{"compound": "La2AuSi2", "space_group": "C2/m", "method": "r2SCAN", "unit cell volume [Å³]": 488.2, "number of formula units Z": 4}
{"compound": "TmLa", "space_group": "P-6m2", "method": "MACE-MPA-0 (machine-learned potential)", "unit-cell volume [Å³]": 67.69, "number of atoms in the cell": 2}
{"compound": "AuSi4P2", "space_group": "C2/m", "method": "SG4", "cell volume V [Å³]": 237.8, "number of atoms in the cell": 14}
{"compound": "Sb2SSeTe", "space_group": "R3m", "method": "PBE+D3(BJ)", "cell volume V (hexagonal axes) [Å³]": 402.4, "number of atoms in the cell": 15, "volume per atom [Å³]": 26.82}
{"compound": "Li3Ti2V3O10", "space_group": "P-1", "method": "HSE06", "unit-cell volume [Å³]": 183.1, "number of formula units Z": 1}
{"compound": "Ta2MoPt", "space_group": "Fm-3m", "method": "TM", "conventional cell volume [Å³]": 264.0, "number of atoms in the cell": 16}
{"compound": "MgPd2Zn2", "space_group": "P4/mbm", "method": "r2SCAN", "cell volume V (10 atoms) [Å³]": 154.5}
{"compound": "BiSb3Te6", "space_group": "R3m", "method": "LDA", "cell volume (hexagonal axes) [Å³]": 954.1, "number of formula units Z": 3}
{"compound": "TiTe3", "space_group": "P4/mmm", "method": "SCAN", "unit cell volume [Å³]": 113.5, "number of atoms in the cell": 4, "volume per atom [Å³]": 28.37}
{"compound": "Cu2Al2TeSeS2", "space_group": "P1", "method": "r2SCAN", "unit cell volume (8 atoms) [Å³]": 169.5}
{"compound": "GaAl3AsSb3", "space_group": "Amm2", "method": "HSE06", "unit-cell volume [Å³]": 442.8, "number of formula units Z": 2, "volume per atom [Å³]": 27.68}
{"compound": "Al3C", "space_group": "P1", "method": "r2SCAN", "volume of the conventional unit cell [Å³]": 1108, "number of formula units Z": 20, "volume per atom [Å³]": 13.85}
{"compound": "Ca2ZnPb", "space_group": "Fm-3m", "method": "r2SCAN", "unit cell volume (Z = 4) [Å³]": 435.4}
{"compound": "MgPd2Ga", "space_group": "P4/mmm", "method": "r2SCAN", "cell volume V (4 atoms) [Å³]": 60.44}
{"compound": "MgCdZnS3", "space_group": "Cm", "method": "HSE06", "unit cell volume (Z = 2) [Å³]": 271.2}
{"compound": "WSn2S4Se2", "space_group": "C2/m", "method": "rVV10", "cell volume [Å³]": 423.7, "number of atoms in the cell": 18}
{"compound": "PbB2S4", "space_group": "Cccm", "method": "r2SCAN", "volume of the conventional unit cell [Å³]": 543.2, "number of formula units Z": 4}
{"compound": "Lu2Si2Se7", "space_group": "C2/m", "method": "r2SCAN", "volume of the unit cell [Å³]": 606.6, "number of formula units Z": 2, "volume per atom [Å³]": 27.57}
{"compound": "HfRh2IrB", "space_group": "P4/mmm", "method": "r2SCAN", "conventional cell volume [Å³]": 69.40, "number of formula units Z": 1, "volume per atom [Å³]": 13.88}
{"compound": "GaSiSe", "space_group": "R-3m", "method": "vdW-DF-cx", "unit cell volume (hexagonal axes, Z = 6) [Å³]": 417.8}
{"compound": "Sc4Ni2C", "space_group": "Fd-3m", "method": "PBEsol", "unit cell volume [Å³]": 1754, "number of atoms in the cell": 112, "volume per atom [Å³]": 15.66}
{"compound": "CIN", "space_group": "R3m", "method": "r2SCAN+D3(BJ)-ATM+SOC", "unit cell volume (hexagonal axes) [Å³]": 233.1, "number of atoms in the cell": 9, "volume per atom [Å³]": 25.90}
{"compound": "NiSi2", "space_group": "Fm-3m", "method": "RPBE", "volume of the unit cell (Z = 4) [Å³]": 164.8}
{"compound": "SrAlSiN3", "space_group": "Cc", "method": "r2SCAN", "volume of the unit cell [Å³]": 292.8, "number of formula units Z": 4, "volume per atom [Å³]": 12.20}